## Ag$_2$InGaTe$_4$ [#121]
r2SCAN results
cell volume (16 atoms): 517.3 Å³

## zabuyelite (lithium carbonate) [#15]
PET-OMATPES (a learned potential that was trained on r2SCAN), at its own relaxed structure and not DFT's results
conventional cell volume (Z = 4): 229.2 Å³
volume per atom: 9.550 Å³

## NiCu$_2$ [#139]
r2SCAN results
volume of the conventional unit cell: 66.18 Å³
number of atoms in the cell: 6

## NiPd8As [C2/m]
PBE results
cell volume (Z = 4): 597.6 Å³

## Ga$_8$N$_5$As$_3$ [#156]
rev-vdW-DF2 results
cell volume (Z = 1): 287.1 Å³

## Zr$_2$CN [#166]
vdW-DF2 results
unit cell volume (hexagonal axes): 160.7 Å³
number of atoms in the cell: 12
volume per atom: 13.39 Å³

## Ag$_3$SbS$_2$Te$_2$ [#5]
PBEsol results
conventional cell volume (Z = 2): 431.1 Å³

## KBiO3 [R-3c]
PBE results
unit cell volume (hexagonal axes, Z = 6): 461.4 Å³

## Mg$_2$GaSbN$_4$ [#31]
PBEsol results
conventional cell volume (16 atoms): 206.1 Å³

## CoRh$_2$Se$_4$ [#12]
r2SCAN results
volume of the conventional unit cell: 260.4 Å³
number of atoms in the cell: 14

## AuGeNbO$_5$ [#14]
r2SCAN results
cell volume (32 atoms): 365.8 Å³

## ordered HgS$_{0.25}$Te$_{0.75}$ [#25]
r2SCAN results
unit cell volume (8 atoms): 263.5 Å³
volume per atom: 32.94 Å³

## BaTa$_8$O$_{12}$ [#148]
r2SCAN results
volume of the unit cell (hexagonal axes): 793.2 Å³
number of atoms in the cell: 63

## Sc$_2$(CH$_2$O$_2$N)(OCN)(OH)$_3$F [#1]
HSE06 results
volume of the unit cell (Z = 1): 202.7 Å³
volume per atom: 11.26 Å³

## AuIn [#156]
PET-MAD-S 1.6 (machine-learned potential) results
unit cell volume (4 atoms): 92.59 Å³

## Cd$_3$ZnS$_4$ [#31]
r2SCAN results
volume of the conventional unit cell: 380.8 Å³
number of formula units Z: 2